Simulation summary

Pt (111) deposited on AlInN₂ (010) [wurtzite (10-10)] | r2SCAN+rVV10 | smallest cross-interface atomic separation 2.10 angstrom | interface dipole 1.25 eV
WOs [Pmma, #51] | r2SCAN meta-GGA | net transport spin polarization along the majority-spin direction 0.00 % | minimum plasma frequency over all directions 6.03 eV | plasma frequency maximized over polarization directions 6.73 eV | ρ0λ 6.6 10⁻¹⁶ Ω m² | ρ0λ along the optimal transport axis 6.1 10⁻¹⁶ Ω m² | resistivity–mean free path product along the least favorable axis 7.3 10⁻¹⁶ Ω m²
Sr2MgIn3 [Cm] | DFT-LDA (remark: doubtful: it includes the strain energy of another functional's geometry) | heat of formation -0.46 eV atom⁻¹
Sr₂AlS₈O₂₈ [P2₁/c, #14] | r2SCAN meta-GGA | dNN(S–O) 1.43 angstrom | dNN(Al–O) 1.88 angstrom | dNN(Sr–O) 2.51 angstrom
skutterudite cobalt triarsenide, Co-site vacancy, in the growth environment that most promotes this defect | r2SCAN with HSE06 band edges (remark: further charges may be stable) | defect formation enthalpy with the Fermi energy at midgap 1.66 eV
MgZrTi [P4/nmm, #129] | r2SCAN meta-GGA | Ti–Ti nearest-neighbor distance 2.88 angstrom | Mg–Mg nearest-neighbor distance 3.02 angstrom | dNN(Zr–Ti) 3.02 angstrom
CoTa2O6 [P42/mnm], at 300 K | r2SCAN+U | third- to second-order force ratio F3/F2 in percent at classical thermal displacements 14 | four-phonon scattering as a percentage of all scattering of heat-carrying phonons 14 | tunnelling contribution as a percentage of thermal conductivity 10
NaRhUS₃ [Cmcm, #63] | HSE06 hybrid DFT | calculated Eg 0.00 eV
Ra₂La₄CuPtO₁₀ [Cmmm, #65] | r2SCAN+U | dNN(Cu–O) 1.96 angstrom | dNN(Pt–O) 2.01 angstrom | dNN(La–O) 2.35 angstrom | dNN(Ra–O) 2.97 angstrom
TbFe2B2 [I4/mmm] | r2SCAN meta-GGA | interband contribution to ε2 at 0.5 eV 41 | interband contribution to ε2 at 0.75 eV 38 | interband contribution to ε2 at 1 eV 28 | interband contribution to ε2 at 1.25 eV 27 | interband contribution to ε2 at 1.5 eV 22 | interband contribution to ε2 at 2 eV 14
Cs2PbAs2S6 [P-3m1] | r2SCAN+rVV10 | As-site Vzz -20.6 ×10²¹ V/m² | asymmetry parameter η of the As EFG tensor 0.00 | As NQCC (absolute value) 155 MHz | frequency of the uppermost As NQR line 77.4 MHz | S-site Vzz -16.0 ×10²¹ V/m² | asymmetry parameter η of the S EFG tensor 0.87
NiSb₂ (110) deposited on ZnGa₂O₄ (110) | r2SCAN+rVV10 | smallest cross-interface atomic separation 2.03 angstrom | interface dipole -0.545 eV
NbMoAl6 [C2/m], Zr substituting for Nb, 1 in 4 | PBEsol+DMFT | largest persistent d-electron local moment in the paramagnet 0.406 Bohr magnetons | max. instantaneous d moment 1.750 Bohr magnetons
Y₃Cu₄Si₄ [Immm, #71] | r2SCAN meta-GGA | calculated Eg 0.00 eV
CuNiV₄O₁₂ [C2, #5] | r2SCAN+U | Cu-projected mean phonon frequency 179 1/cm | Ni-projected mean phonon frequency 205 1/cm | V-projected mean phonon frequency 402 1/cm | O-projected mean phonon frequency 431 1/cm
V₃MoFe₂ [Cmmm, #65] | r2SCAN meta-GGA | ρ × λ (worst axis) 13.1 ×10⁻¹⁶ Ω m² | transport spin polarization -32 %